Simulation summary

crystal & space group & case & theory & remark & result \\
\hline
ZnBaSi3O8 & P-1, No. 2 & mobile electrons & r2SCAN + SOC & - & thermoelectric power at room temperature and a carrier density of 1e+18 cm⁻³ -398 μV/K; thermoelectric power at room temperature and a carrier density of 1e+19 cm⁻³ -208 μV/K; thermoelectric power at room temperature and a carrier density of 1e+20 cm⁻³ -66 μV/K \\
molybdenum trioxide & Pc, No. 7 & valence-band holes & r2SCAN + SOC & - & thermoelectric power at room temperature and a carrier density of 1e+18 cm⁻³ 655 μV/K; thermoelectric power at room temperature and a carrier density of 1e+19 cm⁻³ 457 μV/K; thermoelectric power at room temperature and a carrier density of 1e+20 cm⁻³ 258 μV/K; thermoelectric power at room temperature and a carrier density of 1e+21 cm⁻³ 71 μV/K \\
magnesium indium gallium telluride MgInGaTe4 & I-4, No. 82 & valence-band holes & r2SCAN + SOC & - & thermoelectric power at room temperature and a carrier density of 1e+18 cm⁻³ 492 μV/K; thermoelectric power at room temperature and a carrier density of 1e+19 cm⁻³ 296 μV/K; thermoelectric power at room temperature and a carrier density of 1e+20 cm⁻³ 124 μV/K; thermoelectric power at room temperature and a carrier density of 1e+21 cm⁻³ 38 μV/K \\
thallium silver sulfide TlAgS & Pnma, No. 62 & valence-band holes & r2SCAN + SOC & The undoped crystal's own electrons and holes change the coefficient by 10 μV/K or more up to 10¹⁸ per cm³ at 600 K and up to 10¹⁹ at 900 K, and the second set's often at heavier doping and lower temperature too. Those values, of which some even have their sign reversed, hang on the gap, and on giving electrons and holes the same relaxation time. r2SCAN usually makes a gap too narrow. HSE06 gives these bands a gap of 0.98 eV & thermoelectric power at room temperature and a carrier density of 1e+18 cm⁻³ 501 μV/K; thermoelectric power at room temperature and a carrier density of 1e+19 cm⁻³ 305 μV/K; thermoelectric power at room temperature and a carrier density of 1e+20 cm⁻³ 128 μV/K; thermoelectric power at room temperature and a carrier density of 1e+21 cm⁻³ 50 μV/K \\
perovskite mercury titanate & R-3c, No. 167 & valence-band holes & HSE06 + SOC & - & thermoelectric power at room temperature and a carrier density of 1e+18 cm⁻³ 632 μV/K; thermoelectric power at room temperature and a carrier density of 1e+19 cm⁻³ 435 μV/K; thermoelectric power at room temperature and a carrier density of 1e+20 cm⁻³ 242 μV/K; thermoelectric power at room temperature and a carrier density of 1e+21 cm⁻³ 97 μV/K \\
PrCoAl4 & Pmma & holes & r2SCAN + SOC & The undoped crystal's own electrons and holes change the coefficient by 10 μV/K or more up to 10²¹ per cm³ at 300 K, up to 10²¹ at 600 K and up to 10²¹ at 900 K, and the second set's often at heavier doping and lower temperature too. Those values, of which some even have their sign reversed, hang on the overlap, and on giving electrons and holes the same relaxation time. In the DFT code and without spin-orbit coupling, HSE06 gives these bands no gap & thermoelectric power at room temperature and a carrier density of 1e+18 cm⁻³ -8 μV/K; thermoelectric power at room temperature and a carrier density of 1e+19 cm⁻³ -8 μV/K; thermoelectric power at room temperature and a carrier density of 1e+20 cm⁻³ -6 μV/K; thermoelectric power at room temperature and a carrier density of 1e+21 cm⁻³ 8 μV/K \\
barium scandium tungsten oxide Ba3Sc2WO9 & P-3m1, No. 164 & mobile electrons & HSE06 + SOC & - & thermoelectric power at room temperature and a carrier density of 1e+18 cm⁻³ -557 μV/K; thermoelectric power at room temperature and a carrier density of 1e+19 cm⁻³ -367 μV/K; thermoelectric power at room temperature and a carrier density of 1e+20 cm⁻³ -222 μV/K; thermoelectric power at room temperature and a carrier density of 1e+21 cm⁻³ -110 μV/K \\
BaZnSn intermetallic & P63/mmc, No. 194 & mobile electrons & r2SCAN + SOC & The undoped crystal's own electrons and holes change the coefficient by 10 μV/K or more up to 10²¹ per cm³ at 300 K, up to 10²¹ at 600 K and up to 10²¹ at 900 K, and the second set's often at heavier doping and lower temperature too. Those values hang on the overlap, and on giving electrons and holes the same relaxation time. r2SCAN can close a real gap & thermoelectric power at room temperature and a carrier density of 1e+20 cm⁻³ -8 μV/K; thermoelectric power at room temperature and a carrier density of 1e+21 cm⁻³ -15 μV/K \\